Simulation summary

r²SCAN predicts that monoclinic NbLaBa2O6 in P21/c has a theoretical VBM–CBM gap of 3.61 eV.

r²SCAN gives hexagonal Mo3BaSe3 in P63/m a theoretical VBM–CBM gap of 0.00 eV.

r²SCAN predicts that orthorhombic Al2InSb3 in Pmn21 has a theoretical VBM–CBM gap of 1.11 eV.

HSE06+D3(BJ) predicts that trigonal MoW2S4Te2 in P3m1 has a theoretical VBM–CBM gap of 0.26 eV.

HSE gives rhombohedral BFO in R-3c a theoretical VBM–CBM gap of 2.68 eV.

HSE predicts that monoclinic Ca2C2H in C2/c has a theoretical VBM–CBM gap of 0.00 eV.

HSE predicts that monoclinic V5Pb2O12 in P2/c has a theoretical VBM–CBM gap of 3.34 eV.

M05-2X gives orthorhombic Al3InP3Sb in Amm2 (on the lattice of GaAl3P3Sb) a theoretical VBM–CBM gap of 2.40 eV.

HSE predicts that orthorhombic Al6Co5Ir in Cmmm has a theoretical VBM–CBM gap of 0.00 eV.

rev-vdW-DF2 predicts that tetragonal SnCu2Ti in P4/mmm has a theoretical VBM–CBM gap of 0.00 eV.

r²SCAN gives BaCuUS4 in P21/m a theoretical VBM–CBM gap of 0.00 eV.

r²SCAN gives triclinic HfCrBaO6 in P-1 a theoretical VBM–CBM gap of 2.44 eV.